Simulation summary

PtSbSe (No. 198)
functional: r²SCAN, intrinsic part, bands filled at 300 K
spin Hall conductivity in r2SCAN: -212 ħ/e S/cm
spin Hall conductivity in r2SCAN with the spin along its own flow: 150 ħ/e S/cm